{"compound": "YScSi4CN6", "space_group": "P63mc", "method": "r2SCAN", "largest electronic linear electro-optic coefficient r^el [pm/V]": 1.43}